formula & space group & system & functional & remark & result \\
\hline
ZnTa & #67 & - & r2SCAN meta-GGA & - & spectral width of the hyperbolic regime 0.00 eV; mean imaginary part of the interband dielectric function from 800 to 2500 nm 41 \\
ZnYF$_{5}$ & #15 & CB electrons & HSE06 + SOC & - & thermopower S with 1e+18 carriers/cm³ at 900 K -565 uV/K; thermopower S with 1e+19 carriers/cm³ at 900 K -368 uV/K; thermopower S with 1e+20 carriers/cm³ at 900 K -181 uV/K \\
Au$_{5}$Rb$_{7}$O$_{2}$ & #71 & (100) surface plane, Au5Rb7O2-terminated, with Au5Rb7O2 beneath, from the bulk band edges & HSE06 hybrid DFT & - & CBM depth below vacuum 2.20 eV \\
lead tellurite & #76 & Tl atom occupying a Pb lattice site & r2SCAN with HSE06 band edges & - & E$_{ZPL}$ (electron capture, initial charge 0) 2.65 eV; structural relaxation energy after a defect of charge 0 captures an electron 0.99 eV; ⟨ħω⟩ (e⁻ capture, initial q = 0) 43 meV; classical barrier for electron capture by multiphonon emission at a center of charge 0 0.70 eV; luminescence band maximum for radiative capture of an electron by the defect with charge 0 1.66 eV; photoluminescence linewidth at 300 K for recombination of a conduction-band electron with the defect in charge state 0 0.59 eV \\
RhGaF$_{6}$ & #148 & CB electrons & r2SCAN + SOC & - & maximum S²σ/τ at 300 K 20 ×10¹⁰ W/(m K² s); maximum S²σ/τ at 600 K 35 ×10¹⁰ W/(m K² s); maximum S²σ/τ at 900 K 39 ×10¹⁰ W/(m K² s) \\
MnNi$_{3}$Na$_{6}$Sb$_{2}$O$_{12}$ & #3 & - & r2SCAN+U & - & computed E$_{g}$^SOC 1.87 eV \\
ordered Mg$_{0.5}$Zn$_{0.5}$Se & #115 & holes & HSE06 + SOC & - & thermopower S with 1e+18 carriers/cm³ at 900 K 711 uV/K; thermopower S with 1e+19 carriers/cm³ at 900 K 513 uV/K; thermopower S with 1e+20 carriers/cm³ at 900 K 318 uV/K; thermopower S with 1e+21 carriers/cm³ at 900 K 151 uV/K \\
ZnRh$_{2}$Si & #123 & - & r2SCAN meta-GGA & - & computed energy gap 0.00 eV \\
PdCo$_{2}$Hf & #123 & - & r2SCAN meta-GGA & - & hafnium site moment -0.28 Bohr magnetons; cobalt site moment 1.34 Bohr magnetons; palladium site moment -0.05 Bohr magnetons \\
ScCo2Sn & Fm-3m & -1.5% biaxial strain in the (001) plane & HSE06 hybrid DFT & doubtful & frequency of the lowest Γ-point optical mode (negative values denote imaginary frequencies) 150.1 1/cm \\
BiNaKFr & #164 & - & r2SCAN+rVV10 & - & V$_{zz}$(Na) 1.66 ×10²¹ V/m²; quadrupole asymmetry parameter for sodium 0.00; modulus of the sodium nuclear quadrupole coupling e²Qq/h 4.17 MHz; highest Na NQR frequency 2.09 MHz; V$_{zz}$(Bi) 0.23 ×10²¹ V/m²; quadrupole asymmetry parameter for bismuth 0.00 \\
Sn$_{6}$YSr & #123 & - & r2SCAN meta-GGA & - & mean imaginary part of the interband dielectric function from 800 to 2500 nm 67 \\
AlCa$_{3}$Sb$_{3}$ & #64 & - & r2SCAN+rVV10 & - & formation enthalpy -0.99 eV atom⁻¹ \\
bilayer with PtSeTe on top of HfS$_{2}$ & - & - & r2SCAN+rVV10 with HSE06 band edges & unreliable, as it has next to no gap & electron barrier from HfS$_{2}$ into PtSeTe 1.01 eV \\
AgPmBaTe$_{3}$ & #63 & - & r2SCAN+rVV10 & - & VB1–VB2 splitting 0.00 eV \\
Ge2O3F2 & P-1 & - & r2SCAN shifted to the HSE06 gap & - & refractive index at 589 nm in a direction 57° from the a axis 1.78; 589 nm refractive index for polarization 34° off the c-axis 1.81; n (λ = 589 nm, E at 31° to b) 1.87 \\